| Compound | Space group | Case | Method | Frequency of the lowest-lying optic mode at the Brillouin-zone centre (r²SCAN, imaginary taken as negative) [1/cm] | r2SCAN frequency of the highest-lying Γ phonon before the LO-TO correction [1/cm] | Minimum r2SCAN phonon frequency at cell-doubling zone-boundary points (negative if imaginary) [1/cm] | Wavenumber of the largest imaginary mode at the r²SCAN level (written as negative, 0 if absent) [1/cm] | Maximum phonon energy ħω_max (r²SCAN) [1/cm] | r²SCAN mean phonon frequency [1/cm] |
|---|---|---|---|---|---|---|---|---|---|
| monoclinic Cs$_2$RbBi$_2$Ta$_3$O$_{12}$ | P2$_1$/m | - | r²SCAN+rVV10, harmonic | 15 | 907 | 1 | 0 | 907 | 298 |
| cubic Mg$_{32}$Si$_{15}$C | Im-3m | element: C | r²SCAN, harmonic | 76 | 357 | 73 | 0 | 369 | 233 |